Computed values

compound  space group  functional  result
O₁₅Sr₅Ta₄  P3̄c1  DFT (r2SCAN)  ΔE(VB1–VB2) 0.00 eV
Cl₃O₁₀Se₂Tb₅  C2/m  DFT (r2SCAN)  ε_s 16.3